DFT results

compound	space group	method	result
monoclinic Br4 Mo1 O4 W1	Pm, monoclinic	optB88-vdW	unit cell volume 252.0 Å³; number of formula units Z 1
CdHg2Zn3S6	P3m1	PBEsol+U	volume of the unit cell 262.4 Å³; number of atoms in the cell 12
ZrSeTe	P63mc	r²SCAN+D3(BJ)	unit cell volume (Z = 2) 173.2 Å³; volume per atom 28.86 Å³
Al4Se4BrClI2	P1	r²SCAN+D3(BJ)-ATM	conventional cell volume 366.9 Å³; number of atoms in the cell 12; volume per atom 30.57 Å³
monoclinic ordered Ge0.625Si0.375	Cm, monoclinic	GFN1-xTB (tight binding)	volume of the unit cell 374.9 Å³; number of atoms in the cell 16
trigonal Al1 Li1 Te2	P3m1, trigonal	PET-OMAD-S (machine-learned potential)	unit-cell volume (Z = 1) 103.8 Å³
monoclinic Ag1 Au3 In2 Pd6	Cm, monoclinic	HSE06 hybrid DFT	unit cell volume (Z = 2) 396.6 Å³
monoclinic C18H16S2	P21/c, monoclinic	r²SCAN+D3(BJ)	cell volume V 703.7 Å³; number of formula units Z 2